Ca2CoZrO6 (P21/c) by r2SCAN+U → vibrational entropy at 50 K 7 J/(mol K), vibrational entropy at 100 K 36 J/(mol K), vibrational entropy at 200 K 115 J/(mol K), vibrational entropy at 298 K 185 J/(mol K), vibrational entropy at 600 K 337 J/(mol K), vibrational entropy at 1000 K 459 J/(mol K)
ordered Mg$_{0.5}$Cd$_{0.5}$Te (P3m1, No. 156) by r2SCAN+rVV10 → vibrational entropy at 50 K 18.2 J/(mol K), vibrational entropy at 100 K 38.8 J/(mol K), vibrational entropy at 200 K 67.6 J/(mol K), vibrational entropy at 298 K 86.2 J/(mol K), vibrational entropy at 600 K 120.2 J/(mol K), vibrational entropy at 1000 K 145.6 J/(mol K)
SrCaSb (I4/mmm) by r2SCAN+rVV10 → vibrational entropy at 50 K 18.0 J/(mol K), vibrational entropy at 100 K 51.3 J/(mol K), vibrational entropy at 200 K 96.6 J/(mol K), vibrational entropy at 298 K 125.1 J/(mol K), vibrational entropy at 600 K 176.7 J/(mol K), vibrational entropy at 1000 K 214.8 J/(mol K)
orthorhombic S$_{2}$Si by r2SCAN+rVV10 → vibrational entropy at 50 K 10.5 J/(mol K), vibrational entropy at 100 K 26.4 J/(mol K), vibrational entropy at 200 K 54.0 J/(mol K), vibrational entropy at 298 K 76.2 J/(mol K), vibrational entropy at 600 K 122.4 J/(mol K), vibrational entropy at 1000 K 159.3 J/(mol K); vs observed: standard entropy = 80.3 J/(mol K) (298 K)
CuAl2Si2O7F2 (Pnma) by r2SCAN → vibrational entropy at 50 K 6 J/(mol K), vibrational entropy at 100 K 31 J/(mol K), vibrational entropy at 200 K 106 J/(mol K), vibrational entropy at 298 K 185 J/(mol K), vibrational entropy at 600 K 372 J/(mol K), vibrational entropy at 1000 K 536 J/(mol K)
CuGaSe$_{4}$Sn (I$\bar{4}$, No. 82) by r2SCAN+rVV10 → vibrational entropy at 50 K 38.5 J/(mol K), vibrational entropy at 100 K 102.2 J/(mol K), vibrational entropy at 200 K 199.5 J/(mol K), vibrational entropy at 298 K 263.9 J/(mol K), vibrational entropy at 600 K 382.9 J/(mol K), vibrational entropy at 1000 K 471.1 J/(mol K)
Mg$_{2}$OS (Pmmn, No. 59) by r2SCAN → vibrational entropy at 50 K 2.4 J/(mol K), vibrational entropy at 100 K 15.2 J/(mol K), vibrational entropy at 200 K 50.0 J/(mol K), vibrational entropy at 298 K 79.6 J/(mol K), vibrational entropy at 600 K 142.0 J/(mol K), vibrational entropy at 1000 K 191.2 J/(mol K)
FeGaNd$_{3}$S$_{7}$ (P6$_{3}$, No. 173) by r2SCAN → vibrational entropy at 50 K 42 J/(mol K), vibrational entropy at 100 K 127 J/(mol K), vibrational entropy at 200 K 276 J/(mol K), vibrational entropy at 298 K 382 J/(mol K), vibrational entropy at 600 K 582 J/(mol K), vibrational entropy at 1000 K 732 J/(mol K)
Hf$_{3}$NZn$_{3}$ (Fd$\bar{3}$m, No. 227) by r2SCAN → vibrational entropy at 50 K 21.0 J/(mol K), vibrational entropy at 100 K 77.0 J/(mol K), vibrational entropy at 200 K 165.9 J/(mol K), vibrational entropy at 298 K 226.8 J/(mol K), vibrational entropy at 600 K 343.0 J/(mol K), vibrational entropy at 1000 K 430.5 J/(mol K)
K2Pb(OH)6 (R-3) by r2SCAN → vibrational entropy at 50 K 28 J/(mol K), vibrational entropy at 100 K 86 J/(mol K), vibrational entropy at 200 K 190 J/(mol K), vibrational entropy at 298 K 272 J/(mol K), vibrational entropy at 600 K 453 J/(mol K), vibrational entropy at 1000 K 608 J/(mol K)
stibioclaudetite (SbAsO3) (P21/c) by r2SCAN+rVV10 → vibrational entropy at 50 K 15.0 J/(mol K), vibrational entropy at 100 K 40.0 J/(mol K), vibrational entropy at 200 K 84.0 J/(mol K), vibrational entropy at 298 K 119.5 J/(mol K), vibrational entropy at 600 K 195.0 J/(mol K), vibrational entropy at 1000 K 255.5 J/(mol K)
B19 AuTi by r2SCAN → vibrational entropy at 50 K 9.6 J/(mol K), vibrational entropy at 100 K 28.4 J/(mol K), vibrational entropy at 200 K 57.0 J/(mol K), vibrational entropy at 298 K 75.6 J/(mol K), vibrational entropy at 600 K 109.6 J/(mol K), vibrational entropy at 1000 K 135.0 J/(mol K)
double perovskite MnO$_{6}$Sr$_{2}$U by r2SCAN+U → vibrational entropy at 50 K 20 J/(mol K), vibrational entropy at 100 K 71 J/(mol K), vibrational entropy at 200 K 171 J/(mol K), vibrational entropy at 298 K 249 J/(mol K), vibrational entropy at 600 K 407 J/(mol K), vibrational entropy at 1000 K 531 J/(mol K)
CoNb$_{4}$S$_{8}$ (P6$_{3}$/mmc, No. 194) by r2SCAN → vibrational entropy at 50 K 16 J/(mol K), vibrational entropy at 100 K 70 J/(mol K), vibrational entropy at 200 K 200 J/(mol K), vibrational entropy at 298 K 306 J/(mol K), vibrational entropy at 600 K 516 J/(mol K), vibrational entropy at 1000 K 679 J/(mol K)
cubanite (CuFe$_{2}$S$_{3}$) by r2SCAN → vibrational entropy at 50 K 18.6 J/(mol K), vibrational entropy at 100 K 56.4 J/(mol K), vibrational entropy at 200 K 124.2 J/(mol K), vibrational entropy at 298 K 175.2 J/(mol K), vibrational entropy at 600 K 273.6 J/(mol K), vibrational entropy at 1000 K 348.6 J/(mol K); vs observed: standard entropy = 205 J/(mol K) (cubanite, 298 K)
PrTeCl (P4/nmm) by r2SCAN+rVV10 → vibrational entropy at 50 K 15.3 J/(mol K), vibrational entropy at 100 K 45.3 J/(mol K), vibrational entropy at 200 K 88.8 J/(mol K), vibrational entropy at 298 K 117.0 J/(mol K), vibrational entropy at 600 K 168.3 J/(mol K), vibrational entropy at 1000 K 206.4 J/(mol K)
pyrochlore Dy$_{2}$O$_{7}$Sn$_{2}$ by r2SCAN → vibrational entropy at 50 K 18 J/(mol K), vibrational entropy at 100 K 60 J/(mol K), vibrational entropy at 200 K 152 J/(mol K), vibrational entropy at 298 K 229 J/(mol K), vibrational entropy at 600 K 395 J/(mol K), vibrational entropy at 1000 K 529 J/(mol K)
Bi$_{2}$MgO$_{6}$Pt (P2$_{1}$/c, No. 14) by r2SCAN → vibrational entropy at 50 K 21 J/(mol K), vibrational entropy at 100 K 64 J/(mol K), vibrational entropy at 200 K 151 J/(mol K), vibrational entropy at 298 K 224 J/(mol K), vibrational entropy at 600 K 378 J/(mol K), vibrational entropy at 1000 K 501 J/(mol K)
BeK$_{4}$P$_{2}$ (R$\bar{3}$m, No. 166) by r2SCAN+rVV10 → vibrational entropy at 50 K 37.8 J/(mol K), vibrational entropy at 100 K 102.9 J/(mol K), vibrational entropy at 200 K 196.0 J/(mol K), vibrational entropy at 298 K 257.6 J/(mol K), vibrational entropy at 600 K 373.1 J/(mol K), vibrational entropy at 1000 K 460.6 J/(mol K)
CoO$_{7}$P$_{2}$Sr (P2$_{1}$/c, No. 14) by r2SCAN+U → vibrational entropy at 50 K 13 J/(mol K), vibrational entropy at 100 K 51 J/(mol K), vibrational entropy at 200 K 129 J/(mol K), vibrational entropy at 298 K 194 J/(mol K), vibrational entropy at 600 K 342 J/(mol K), vibrational entropy at 1000 K 470 J/(mol K)
Bi2Sb2S3 (R-3m) by r2SCAN+rVV10 → vibrational entropy at 50 K 52.5 J/(mol K), vibrational entropy at 100 K 122.5 J/(mol K), vibrational entropy at 200 K 224.0 J/(mol K), vibrational entropy at 298 K 289.1 J/(mol K), vibrational entropy at 600 K 408.8 J/(mol K), vibrational entropy at 1000 K 497.0 J/(mol K)
ordered CuIn$_{0.5}$Ga$_{0.5}$Te$_{2}$ (I$\bar{4}$, No. 82) by r2SCAN+rVV10 → vibrational entropy at 50 K 28.0 J/(mol K), vibrational entropy at 100 K 69.2 J/(mol K), vibrational entropy at 200 K 128.0 J/(mol K), vibrational entropy at 298 K 165.6 J/(mol K), vibrational entropy at 600 K 234.0 J/(mol K), vibrational entropy at 1000 K 284.8 J/(mol K)
CsErP2O7 (P21/c) by r2SCAN → vibrational entropy at 50 K 33 J/(mol K), vibrational entropy at 100 K 84 J/(mol K), vibrational entropy at 200 K 168 J/(mol K), vibrational entropy at 298 K 235 J/(mol K), vibrational entropy at 600 K 386 J/(mol K), vibrational entropy at 1000 K 514 J/(mol K)
Nd$_{2}$O$_{3}$ (Ia$\bar{3}$, No. 206) by r2SCAN → vibrational entropy at 50 K 9.0 J/(mol K), vibrational entropy at 100 K 31.5 J/(mol K), vibrational entropy at 200 K 79.0 J/(mol K), vibrational entropy at 298 K 117.5 J/(mol K), vibrational entropy at 600 K 196.5 J/(mol K), vibrational entropy at 1000 K 258.5 J/(mol K); vs observed: Nd2O3 (P-3m1): standard entropy = 158.6 J/(mol K) (298 K)
C$_{14}$H$_{10}$O$_{6}$U (C2/m, No. 12) by r2SCAN+rVV10 → vibrational entropy at 50 K 53 J/(mol K), vibrational entropy at 100 K 127 J/(mol K), vibrational entropy at 200 K 257 J/(mol K), vibrational entropy at 298 K 366 J/(mol K), vibrational entropy at 600 K 651 J/(mol K), vibrational entropy at 1000 K 942 J/(mol K)
CaN$_{4}$WZn$_{2}$ (Pmn2$_{1}$, No. 31) by r2SCAN → vibrational entropy at 50 K 12.8 J/(mol K), vibrational entropy at 100 K 46.4 J/(mol K), vibrational entropy at 200 K 113.6 J/(mol K), vibrational entropy at 298 K 168.8 J/(mol K), vibrational entropy at 600 K 288.0 J/(mol K), vibrational entropy at 1000 K 384.8 J/(mol K)
GaN$_{3}$Zr$_{4}$ (P6$_{3}$/mmc, No. 194) by r2SCAN → vibrational entropy at 50 K 10.4 J/(mol K), vibrational entropy at 100 K 44.8 J/(mol K), vibrational entropy at 200 K 119.2 J/(mol K), vibrational entropy at 298 K 180.0 J/(mol K), vibrational entropy at 600 K 304.8 J/(mol K), vibrational entropy at 1000 K 403.2 J/(mol K)
MgZn2F6 (P42/mnm) by r2SCAN → vibrational entropy at 50 K 10.8 J/(mol K), vibrational entropy at 100 K 48.6 J/(mol K), vibrational entropy at 200 K 135.0 J/(mol K), vibrational entropy at 298 K 205.2 J/(mol K), vibrational entropy at 600 K 348.3 J/(mol K), vibrational entropy at 1000 K 459.9 J/(mol K)
B$_{3}$H$_{11}$LiN (Cc, No. 9) by r2SCAN+rVV10 → vibrational entropy at 50 K 21 J/(mol K), vibrational entropy at 100 K 58 J/(mol K), vibrational entropy at 200 K 120 J/(mol K), vibrational entropy at 298 K 174 J/(mol K), vibrational entropy at 600 K 314 J/(mol K), vibrational entropy at 1000 K 453 J/(mol K)
ordered CdSe$_{0.25}$S$_{0.75}$ (Pmn2$_{1}$, No. 31) by r2SCAN+rVV10 → vibrational entropy at 50 K 14.2 J/(mol K), vibrational entropy at 100 K 31.6 J/(mol K), vibrational entropy at 200 K 58.0 J/(mol K), vibrational entropy at 298 K 76.2 J/(mol K), vibrational entropy at 600 K 109.8 J/(mol K), vibrational entropy at 1000 K 135.0 J/(mol K)
AsBiCrO$_{6}$ (C2, No. 5) by r2SCAN+U → vibrational entropy at 50 K 14.4 J/(mol K), vibrational entropy at 100 K 45.0 J/(mol K), vibrational entropy at 200 K 108.9 J/(mol K), vibrational entropy at 298 K 167.4 J/(mol K), vibrational entropy at 600 K 298.8 J/(mol K), vibrational entropy at 1000 K 407.7 J/(mol K)
MnO$_{5}$V$_{2}$ (Cmcm, No. 63) by r2SCAN+U → vibrational entropy at 50 K 4.8 J/(mol K), vibrational entropy at 100 K 26.4 J/(mol K), vibrational entropy at 200 K 84.8 J/(mol K), vibrational entropy at 298 K 138.4 J/(mol K), vibrational entropy at 600 K 256.8 J/(mol K), vibrational entropy at 1000 K 353.6 J/(mol K)